First-principles data

| Crystal | Symmetry | System | lab value | Method | Remark | Result |
|---|---|---|---|---|---|---|
| NbRuRhPt | No. 47 | - | - | DFT-r2SCAN | - | energy of formation -0.6 eV/atom |
| R$\bar{3}$m Sr$_{3}$P$_{2}$O$_{8}$(0001)/P$\bar{3}$m1 BaMg$_{2}$Sb$_{2}$(0001) interface | - | - | - | r2SCAN+rVV10 | - | work of separation 0.668 J/m²; shortest distance across 2.11 Å; interface dipole -2.23 eV |
| Ca$_{4}$InO$_{5}$ | No. 87 | - | - | r2SCAN+rVV10 | - | density 4.25 g/cm³; energy above competing phases 124 meV/atom; cohesive energy 5.40 eV/atom; states at Fermi level 0.09 per eV per atom |
| LiMgInCl6 | P-31c | - | - | DFT-r2SCAN | - | hole mass (in the ab plane) 22 m_e; hole mass (along c) 1.5 m_e |
| Gd$_{3}$SbO$_{7}$ | No. 63 | - | - | DFT-r2SCAN | - | volume 14 Å³/atom |
| Na$_{3}$AsOS$_{3}$ | No. 36 | - | - | r2SCAN + SOC | - | valence spin splitting 0.00 meV; conduction spin splitting 0.00 meV |
| Ti$_{3}$Mo$_{2}$Rh | No. 123 | - | - | DFT-r2SCAN | - | shear modulus 42.1 GPa; Young's modulus 118 GPa; Poisson ratio 0.40; density 7.92 g/cm³; hydrostatic bulk modulus 191 GPa; universal anisotropy index 0.66 |
| BiScO3 | R3m | - | - | DFT-r2SCAN | - | powder d 7.37 pm/V; largest d with pump and harmonic polarised alike 9.01 pm/V; Miller ratio 0.136 pm/V |
| La$_{3}$CoInS$_{7}$ | No. 173 | - | - | DFT-r2SCAN | - | quadrupole coupling size (Co) 105 MHz; highest NQR line (Co) 22.5 MHz; field gradient Vzz (In) -2.46 ×10²¹ V/m²; field gradient's asymmetry (In) 0.00; quadrupole coupling size (In) 45.9 MHz; highest NQR line (In) 7.65 MHz |
| WNi5Pt6 | Immm | - | - | DFT-r2SCAN | - | site moments (W) -0.07 μB |
| WNi$_{6}$Zn | No. 123 | biaxial ε$_{∥}$ = -1%, (001) plane | - | DFT-r2SCAN | - | lowest optical phonon at the zone centre (negative if imaginary) 135.2 cm⁻¹ |
| interface of β-(In0.125Ga0.875)2O3 with β-(Al0.125Ga0.875)2O3 on β-(Al0.125Ga0.875)2O3($\bar{2}$01) | - | - | - | a dielectric-dependent hybrid + SOC | this method failed a lab check: barrier for holes | hole barrier from the first layer into the second 0.160 eV |
| dimorphite (As$_{4}$S$_{3}$) | - | - | density = 3.51 g/cm³ (dimorphite I) | r2SCAN+rVV10 | - | energy above hull 16 meV/atom; cohesive energy 3.19 eV/atom; density 3.55 g/cm³ |
| theta-Al$_{2}$O$_{3}$ | - | magnesium–vacancy defect pair ($\mathrm{Mg_{Al}}$–$\mathrm{v_{Al}}$) | - | DFT-HSE06 | Mg_Al–v_Al can rearrange into a lower defect | metastable transition level above valence band (0/-1) 0.70 eV; metastable transition level below conduction band (0/-1) 5.87 eV |
| Ba$_{2}$SiSe$_{2}$S$_{2}$ | No. 11 | - | - | r2SCAN+rVV10 | - | elastic constant (C46) -2.0 GPa |
| Mn$_{23}$FeO$_{32}$ | No. 2 | - | - | r2SCAN+U | - | site moments (Fe) -3.92 μB |
| ordered Hf$_{0.8}$Ti$_{0.2}$N | No. 87 | - | - | DFT-r2SCAN | - | shear modulus 167 GPa; Young's modulus 416 GPa; Poisson ratio 0.24; density 12.3 g/cm³; hydrostatic bulk modulus 271 GPa; universal anisotropy index 0.35 |
| HfCo$_{2}$Si$_{2}$ | No. 139 | - | - | DFT-r2SCAN | - | reflectance (450 nm) 42 %; reflectance (550 nm) 45 %; reflectance (633 nm) 49 %; reflectance (650 nm) 50 % |
| Ba$_{2}$PaWO$_{6}$ | No. 225 | - | - | r2SCAN+U | - | electron density of states mass 37 m_e; effective density of conduction states at 300 K 5.7e+21 per cm³; distance to the next conduction band of its spin 0.01 eV; hole mass 1.0 m_e; hole density of states mass 2.2 m_e; effective density of valence states at 300 K 8e+19 per cm³ |
| RbPuO(PO4) | C2/c | - | - | DFT-HSE06 | - | theoretical least direct gap 2.71 eV |
| C$_{30}$H$_{36}$Br$_{2}$N$_{2}$O$_{4}$ | No. 2 | - | - | r2SCAN + SOC | - | valence spin splitting 0.00 meV; valence spin splitting coefficient α 0.00 eV Å; conduction spin splitting 0.00 meV; conduction spin splitting coefficient α 0.00 eV Å |
| CdP3 | Pmmn | - | - | DFT-r2SCAN | - | electrons per atom (filled shells, Cd 4d) 10; band centre from the Fermi level (filled shells, Cd 4d) -9.11 eV; electrons per atom (filled shells, P 3p) 3.6; band centre from the Fermi level (filled shells, P 3p) -4.37 eV |
| Ta$_{5}$Ge$_{3}$B | No. 193 | - | - | DFT-r2SCAN | - | interband ε2 (0.5 eV) 65; interband ε2 (0.75 eV) 57; interband ε2 (1 eV) 44; interband ε2 (1.25 eV) 34; interband ε2 (1.5 eV) 29; interband ε2 (2 eV) 22 |
| LaCuGe | No. 194 | - | - | DFT-r2SCAN | - | nearest neighbours (Cu–Ge) 2.49 Å; nearest neighbours (La–Cu) 3.23 Å |